Computed values

Compound & Symmetry & Functional & Result \\
\hline
NiCoO2 & Fd-3m & PBE+U & cell volume V (Z = 16) 627.2 Å³ \\
GeSbScTe$_4$ & R3m, rhombohedral & vdW-DF-C09 & unit-cell volume (hexagonal axes, Z = 3) 627.2 Å³; volume per atom 29.87 Å³ \\
AgLaSn & P6$_3$mc, hexagonal & DFT-PBEsol & unit cell volume (6 atoms) 153.4 Å³ \\
PdTa & P4/nmm, tetragonal & DFT (LDA) & unit cell volume 62.74 Å³; number of atoms in the cell 4; volume per atom 15.68 Å³ \\
CeIn$_2$Pt & Cmcm, orthorhombic & PET-OMat-S (machine-learned potential) & unit cell volume 375.5 Å³; number of formula units Z 4 \\
CrFe$_2$Nb$_2$Ru & C2/m, monoclinic & DFT-PBEsol & volume of the conventional unit cell (Z = 2) 159.8 Å³ \\
BiC$_{16}$Nb$_8$Ti$_7$ & P$\bar{1}$, triclinic & DFT-r2SCAN & conventional cell volume 355.8 Å³; number of formula units Z 1; volume per atom 11.12 Å³ \\
Ru$_4$ScZr$_3$ & Pmm2, orthorhombic & DFT-r2SCAN & cell volume (8 atoms) 141.0 Å³; volume per atom 17.62 Å³ \\
EuPdSc$_2$Si$_3$ & Pnma, orthorhombic & PBE+U & cell volume (28 atoms) 539.6 Å³; volume per atom 19.27 Å³ \\
NbNiSi & Imma & DFT-HSE06 & cell volume 154.9 Å³; number of formula units Z 4 \\
CoLi$_2$Mn$_3$O$_8$ & R$\bar{3}$m, rhombohedral & r²SCAN+U & cell volume V (hexagonal axes, Z = 3) 417.1 Å³ \\
Cu$_2$Ni & Cmcm, orthorhombic & DFT-PBEsol & volume of the unit cell 131.2 Å³; number of atoms in the cell 12 \\
LiFeN & Pmn21 & DFT-r2SCAN & unit cell volume (Z = 2) 63.96 Å³ \\
InNiPd$_6$Te & P4/mmm, tetragonal & DFT-r2SCAN & volume of the conventional unit cell 297.9 Å³; number of atoms in the cell 18; volume per atom 16.55 Å³ \\
half-Heusler AuMgSn & - & MS2 & cell volume V 263.6 Å³; number of atoms in the cell 12 \\
YTaO4 & I41/amd & DFT-r2SCAN & cell volume 350.6 Å³; number of formula units Z 4 \\
S$_3$SeSn$_6$Te$_2$ & Cm, monoclinic & DFT-PBEsol & volume of the unit cell 634.3 Å³; number of atoms in the cell 24 \\
AlNb & R$\bar{3}$m, rhombohedral & MACE-MPA-0 (machine-learned potential) & volume of the conventional unit cell (hexagonal axes) 105.5 Å³; number of formula units Z 3 \\
Ge$_4$PbSi$_2$Sn & I$\bar{4}$, tetragonal & DFT-PBEsol & conventional cell volume (Z = 2) 405.4 Å³; volume per atom 25.34 Å³ \\
half-Heusler LiCdP & F-43m & r²SCAN+rVV10 & conventional cell volume 223.4 Å³; number of atoms in the cell 12 \\
Ag$_2$MgO$_4$ & I4$_1$/a, tetragonal & DFT-r2SCAN & unit cell volume (Z = 4) 318.9 Å³ \\
AgAsMg & F$\bar{4}$3m, cubic & HSEsol & unit cell volume 235.4 Å³; number of atoms in the cell 12 \\
BaC & I4$_1$/amd, tetragonal & DFT-r2SCAN & unit cell volume 534.4 Å³; number of atoms in the cell 16 \\
MgScTi & P3m1, trigonal & PBEsol+SOC & unit-cell volume (3 atoms) 61.58 Å³ \\
kesterite AgCuSe$_4$SnZn & - & DFT-r2SCAN & volume of the conventional unit cell (Z = 2) 394.6 Å³ \\
As$_2$BiGd$_3$ & P$\bar{3}$m1, trigonal & MACE-MPA-0 (machine-learned potential) & unit cell volume (6 atoms) 166.3 Å³ \\
GaNi$_2$Pt & P4/mmm, tetragonal & DFT-r2SCAN & unit cell volume 49.96 Å³; number of atoms in the cell 4; volume per atom 12.49 Å³ \\
Cu$_3$S$_2$Te$_2$V & Cmm2, orthorhombic & DFT-PBEsol & unit cell volume (Z = 2) 344.1 Å³; volume per atom 21.51 Å³ \\
tetragonal O$_3$W & P4/ncc, tetragonal & DFT-PBE & unit cell volume (16 atoms) 227.3 Å³; volume per atom 14.20 Å³ \\
AuCl$_6$Rb$_2$Rh & Fm$\bar{3}$m, cubic & r²SCAN+rVV10 & conventional cell volume (40 atoms) 987.6 Å³; volume per atom 24.69 Å³ \\
Co$_7$Ga$_{16}$Ti & I4/mmm, tetragonal & DFT-r2SCAN & unit cell volume (Z = 2) 735.8 Å³; volume per atom 15.33 Å³ \\
Mg2CdCaS4 & Cm & DFT (LDA) & unit-cell volume 390.3 Å³; number of atoms in the cell 16 \\